Calculated properties

Formula & Symmetry & Functional & Remark & Result \\
\hline
MgCu$_2$SiSe$_4$ & I$\bar{4}$2m, No. 121 & HSE & - & unit cell volume 355.9 Å³; number of formula units Z 2 \\
FeV2O4 & I41/amd & r²SCAN & - & volume of the unit cell (28 atoms) 294.3 Å³ \\
Sr$_4$As$_2$O & I4/mmm, No. 139 & MACE-MPA-0 (machine-learned potential) & - & unit-cell volume (14 atoms) 390.5 Å³; volume per atom 27.89 Å³ \\
MgHfN2 & I41/amd & GGA-PBEsol & - & conventional cell volume (Z = 4) 176.8 Å³; volume per atom 11.05 Å³ \\
EuY$_3$ & Imm2, No. 44 & r²SCAN & - & conventional cell volume 279.1 Å³; number of atoms in the cell 8 \\
PbHfS$_3$ & Pnma, No. 62 & LDA & - & volume of the unit cell 441.4 Å³; number of atoms in the cell 20; volume per atom 22.07 Å³ \\
SrMgSeTe & R3m, No. 160 & r²SCAN & - & cell volume (hexagonal axes, Z = 3) 342.0 Å³; volume per atom 28.50 Å³ \\
CoPdGe$_4$ & R$\bar{3}$m, No. 166 & PET-OMat-S (machine-learned potential) & doubtful: it relaxed to a cell whose proportions differ from the given one's by over 8% & conventional cell volume (hexagonal axes, 18 atoms) 302.3 Å³; volume per atom 16.79 Å³ \\
alpha-cristobalite SiO2 & P41212 & Tersoff (force field) & - & cell volume V (Z = 4) 183.6 Å³ \\
CoFeBi2O8 & Cmmm & SevenNet-l3i5 (machine-learned potential) & - & conventional cell volume 300.3 Å³; number of atoms in the cell 24 \\
Tm$_2$NiPd$_3$Pb$_2$ & Pn$\bar{3}$m, No. 224 & GGA-PBEsol & - & unit cell volume (16 atoms) 295.2 Å³ \\
Fe$_2$PtPd$_9$ & P4/mmm, No. 123 & RPBE & - & unit cell volume (Z = 1) 183.1 Å³ \\